Calculated properties

We ran r²SCAN on Ir2MgLa3 (space group Ibam, No. 72) and found that its La 5d partial density of states at the Fermi level per eV per La atom is 0.72, its La 4f partial density of states at the Fermi level per eV per La atom is 0.053 and its Ir 5d partial density of states at the Fermi level per eV per Ir atom is 0.12.

We ran r²SCAN on NiSrGe3 (space group I4mm, No. 107) and found that its Sr 4d partial density of states at the Fermi level per eV per Sr atom is 0.16, its Ni 3d partial density of states at the Fermi level per eV per Ni atom is 0.41, its Ge 4s partial density of states at the Fermi level per eV per Ge atom is 0.046 and its Ge 4p partial density of states at the Fermi level per eV per Ge atom is 0.30.

When CoCuS4 (space group P21/c, No. 14) is calculated with r²SCAN, the Cu 3d partial density of states at the Fermi level per eV per Cu atom is 0.30, the Co 3d partial density of states at the Fermi level per eV per Co atom is 0.61 and the S 3p partial density of states at the Fermi level per eV per S atom is 0.24.

When Ca3Ir4Ge13 (space group Pm-3n) is calculated with r²SCAN, the Ca 3d partial density of states at the Fermi level per eV per Ca atom is 0.20, the Ir 5d partial density of states at the Fermi level per eV per Ir atom is 0.23, the Ge 4s partial density of states at the Fermi level per eV per Ge atom is 0.049 and the Ge 4p partial density of states at the Fermi level per eV per Ge atom is 0.34.

We ran r²SCAN on Al4Pt3RuY2 (space group P-4m2, No. 115) and found that its Y 4d partial density of states at the Fermi level per eV per Y atom is 0.78, its Ru 4d partial density of states at the Fermi level per eV per Ru atom is 0.43, its Pt 5d partial density of states at the Fermi level per eV per Pt atom is 0.19 and its Al 3p partial density of states at the Fermi level per eV per Al atom is 0.43.

We ran r²SCAN on Al4Cr2Hf (space group I4/mmm, No. 139) and found that its Hf 5d partial density of states at the Fermi level per eV per Hf atom is 0.43, its Cr 3d partial density of states at the Fermi level per eV per Cr atom is 0.20 and its Al 3p partial density of states at the Fermi level per eV per Al atom is 0.051.

When CuPt3Mn (space group Cmcm, No. 63) is calculated with r²SCAN, the Mn 3d partial density of states at the Fermi level per eV per Mn atom is 0.29, the Pt 5d partial density of states at the Fermi level per eV per Pt atom is 0.47 and the Cu 3d partial density of states at the Fermi level per eV per Cu atom is 0.19.

We ran r²SCAN on HfScLa2P4 (space group P2/m, No. 10) and found that its La 5d partial density of states at the Fermi level per eV per La atom is 0.30, its La 4f partial density of states at the Fermi level per eV per La atom is 0.060, its Sc 3d partial density of states at the Fermi level per eV per Sc atom is 0.25, its Hf 5d partial density of states at the Fermi level per eV per Hf atom is 0.40 and its P 3p partial density of states at the Fermi level per eV per P atom is 0.075.

When IrCuAgF6 (space group P42nm, No. 102) is calculated with r²SCAN, the Ag 4d partial density of states at the Fermi level per eV per Ag atom is 0.43, the Cu 3d partial density of states at the Fermi level per eV per Cu atom is 1.20, the Ir 5d partial density of states at the Fermi level per eV per Ir atom is 1.20 and the F 2p partial density of states at the Fermi level per eV per F atom is 0.12.

We ran r²SCAN on YCa5 (space group P2/m, No. 10) and found that its Ca 3d partial density of states at the Fermi level per eV per Ca atom is 0.54 and its Y 4d partial density of states at the Fermi level per eV per Y atom is 1.23.

We ran r²SCAN on Zr2VSi2 (space group P4/mbm) and found that its Zr 4d partial density of states at the Fermi level per eV per Zr atom is 0.67, its V 3d partial density of states at the Fermi level per eV per V atom is 1.07 and its Si 3p partial density of states at the Fermi level per eV per Si atom is 0.079.

When InNb8 (space group I4/mmm, No. 139) is calculated with r²SCAN, the Nb 4d partial density of states at the Fermi level per eV per Nb atom is 0.94, the In 5s partial density of states at the Fermi level per eV per In atom is 0.032 and the In 5p partial density of states at the Fermi level per eV per In atom is 0.27.